First-principles data

[r2SCAN+rVV10 and r2SCAN] SiTeS [P2₁/c, #14]: Frohlich constant for electrons = 0.514, electron-polaron binding energy E_b = 25 meV, polaronic electron mass = 0.85 m_e, effective longitudinal optical phonon frequency = 47 meV
[r²SCAN] Pb₂(SO₄)F₂ [C2/c, #15]: Frohlich constant for electrons = 4.54, electron-polaron binding energy E_b = 185 meV, polaronic electron mass = 2.7 m_e, hole polaron coupling constant (Froehlich alpha) = 6.44, effective longitudinal optical phonon frequency = 38 meV
[r²SCAN] Nd5As2O10Cl [C2/m]: Frohlich constant for electrons = 3.52, electron-polaron binding energy E_b = 149 meV, polaronic electron mass = 1.7 m_e, hole polaron coupling constant (Froehlich alpha) = 7.79, effective longitudinal optical phonon frequency = 40 meV
[r²SCAN] ZnIn₂SnP₄ [I4̄2m, #121]: Frohlich constant for electrons = 0.112, electron-polaron binding energy E_b = 4.6 meV, polaronic electron mass = 0.092 m_e, hole polaron coupling constant (Froehlich alpha) = 0.249, polaron binding energy for holes = 10 meV, effective longitudinal optical phonon frequency = 41 meV
[r2SCAN+rVV10 and r2SCAN] TlHgCl₃ [Pnma, #62]: Frohlich constant for electrons = 4.63, electron-polaron binding energy E_b = 94 meV, hole polaron coupling constant (Froehlich alpha) = 7.30, effective longitudinal optical phonon frequency = 19 meV
[r²SCAN] Na₃SiO₃(OH)·H₂O [P2₁/c, #14]: Frohlich constant for electrons = 2.69, electron-polaron binding energy E_b = 187 meV, polaronic electron mass = 0.83 m_e, effective longitudinal optical phonon frequency = 67 meV
[r²SCAN] ordered Cd₀.₅Zn₀.₅SiP₂ [I4̄, #82]: Frohlich constant for electrons = 0.223, electron-polaron binding energy E_b = 10 meV, polaronic electron mass = 0.45 m_e, hole polaron coupling constant (Froehlich alpha) = 0.240, polaron binding energy for holes = 11 meV, effective longitudinal optical phonon frequency = 46 meV
[r²SCAN] Mg₂GeO₄ [Imma, #74]: Frohlich constant for electrons = 1.57, electron-polaron binding energy E_b = 130 meV, polaronic electron mass = 0.46 m_e, hole polaron coupling constant (Froehlich alpha) = 5.15, polaron binding energy for holes = 451 meV, effective longitudinal optical phonon frequency = 81 meV
[r2SCAN+rVV10 and r2SCAN] BiSbTe3 [P21/m]: Frohlich constant for electrons = 0.449, electron-polaron binding energy E_b = 6.4 meV, polaronic electron mass = 0.18 m_e, effective longitudinal optical phonon frequency = 14 meV
[r²SCAN] BaMgZn₂F₈ [P1̄, #2]: Frohlich constant for electrons = 4.39, electron-polaron binding energy E_b = 200 meV, polaronic electron mass = 1.6 m_e, hole polaron coupling constant (Froehlich alpha) = 11.2, effective longitudinal optical phonon frequency = 43 meV